With PET-MAD-S 1.6 (machine-learned potential), we obtain for In5P2As3 (R3m, No. 160) a unit-cell volume (hexagonal axes) of 819.4 Å³ and a number of formula units Z of 3.
Calculations on CsCl-type PdMg (Pm-3m) with PBEsol yield a unit-cell volume (2 atoms) of 31.10 Å³ and a volume per atom of 15.55 Å³.